With SevenNet-l3i5 (machine-learned potential), we obtain for trigonal BaScHg$_2$Al$_2$ [#164] a Voigt–Reuss–Hill shear modulus of 17.61 GPa, an isotropic Young's modulus in the Voigt–Reuss–Hill (VRH) scheme of 47.32 GPa, an elastic tensor component C$_{11}$ of 93.32 GPa, an elastic tensor component C$_{12}$ of 48.05 GPa, an elastic tensor component C$_{13}$ of 34.36 GPa and an elastic tensor component C$_{33}$ of 55.73 GPa.
With r2SCAN meta-GGA, we obtain for cubic Ra$_2$CdRuO$_6$ [#225] a plasma frequency of 0.91 eV, a √⟨v_F²⟩ of 1.09 ×10⁵ m/s and a λ × ρ$_0$ of 68.4 ×10⁻¹⁶ Ω m².
With HSE06 + spin-orbit coupling, we obtain for the Al0.5In0.5Sb–MgTe0.75Se0.25 heterointerface, (110) orientation, at the in-plane lattice constant of Al0.5In0.5Sb (remark: this method failed a lab check: barrier for electrons) a conduction-band edge of the second layer above that of the first layer of 0.304 eV.
With r2SCAN meta-GGA, we obtain for monoclinic Ti$_2$W$_3$N$_5$ [#8] a calculated density of 12.07 g/cc, an E$_{coh}$ of 6.74 eV atom⁻¹ and a total DOS at the Fermi energy of 0.25 per eV per atom.
With r2SCAN meta-GGA, we obtain for tetragonal Sr$_2$Pd$_3$AuAs$_4$ [#115] a mean atomic volume of 20.4 Å^3/atom.
With HISS+SOC, we obtain for hexagonal LaCO$_3$F [#189] (shear strain of +3.6% between the [0001] and [11-20] directions) a theoretical smallest valence-to-conduction band gap at the same k-point of 8.135 eV.
With r2SCAN+rVV10, we obtain for YBiHfO5 [P212121] a calculated density of 8.20 g/cc, a signed distance to the hull of all other phases (positive above) of 12 meV atom⁻¹ and an E$_{coh}$ of 6.59 eV atom⁻¹.
With r2SCAN with HSE06 band edges, we obtain for Mo$_{\mathrm{i}}$ in beta-MgMoO$_4$ (defect formation energy minimized over growth conditions) a formation energy with the Fermi level at midgap of 3.11 eV.